Formula; Space group; Functional; Remark; ΔH_f [eV atom⁻¹]; measured
CrCl3; C2/m; LDA; -; -1.27; formation enthalpy = -570.3 kJ/mol (monoclinic, 298 K)
Ba₃IrN₃; P6₃/m, no. 176; r2SCAN; -; -0.62; -
Sc₄Se₃STe₂; C2, no. 5; r2SCAN+SOC; -; -1.82; -
Ta2TiVC3; Cm; LAK; doubtful: it includes the strain energy of another functional's geometry; -0.74; -
UMn₂Si₂; I4/mmm, no. 139; r2SCAN; -; -0.47; -
AlB₃Sb₄; R3m, no. 160; SCAN; doubtful: it includes the strain energy of another functional's geometry; 0.38; -
W₂VSi₂Ge; Cmmm, no. 65; SG4; -; 0.00; -
BaGa₂B₂O₇; Cmcm, no. 63; r2SCAN; -; -2.57; -
TiV₅C₄; C2/m, no. 12; r2SCAN; -; -0.60; -
Ca₄GaN; Cmcm, no. 63; r2SCAN+rVV10; -; -0.64; -
C₁₀H₉Mo₂N₃O₈; P-1, no. 2; r2SCAN+rVV10; -; -0.65; -
Tl₃MnSn₂Se₆; C2/m, no. 12; r2SCAN+rVV10; -; -0.55; -
C₄H₁₂FNO₄Os; Aem2, no. 39; r2SCAN+rVV10; -; -0.50; -
CoAs2; Pa-3; r2SCAN; -; -0.07; CoAs2 (marcasite, Pnnm): formation enthalpy = -22 kcal/mol, or -0.318 eV/atom (298 K)
Cs₂Pu₂HfSe₆; C2/m, no. 12; r2SCAN+rVV10; -; -1.75; -
Sr2Bi2CuO6; Cccm; r2SCAN+rVV10; -; -1.89; -
In2Al2PSb2As; C2; PBEsol; -; -0.20; -
ZrTa₅Ru₆; P2/m, no. 10; r2SCAN; -; -0.42; -
KNaTa₂O₆; Amm2, no. 38; vdW-DF-C09; doubtful: it includes the strain energy of another functional's geometry; -2.95; -
Au2SnBi; R-3m; r2SCAN; -; -0.04; -
BaAg₂MnV₂O₈; P-3, no. 147; r2SCAN+U; -; -2.14; -
Ba₂HfS₄; Pnma, no. 62; r2SCAN+rVV10; -; -2.16; -
InGaO3; R-3; r2SCAN; -; -1.93; -
Bi₂Se₂Te; I4/mmm, no. 139; PBEsol; -; -0.06; Bi2Se2Te (R-3m): formation enthalpy = -128 kJ/mol
Nd₅Co₂O₁₂; P1, no. 1; r2SCAN+U; -; -2.77; -
Pd₉AgSb₂; P4/mmm, no. 123; r2SCAN; -; -0.29; -
KInTe₂; I4/mcm, no. 140; HSE06; -; -0.84; -
scheelite-type hafnium germanate; -; r2SCAN; -; -2.84; -
BaPtZn₂Ge; I4mm, no. 107; r2SCAN; -; -0.59; -
AmOBr3; C2/m; r2SCAN+rVV10; -; -1.45; -
C8H16CuN8Ni; P-1; r2SCAN+rVV10; -; -0.08; -
Mo3Ga2N; P4132; r2SCAN; -; -0.18; -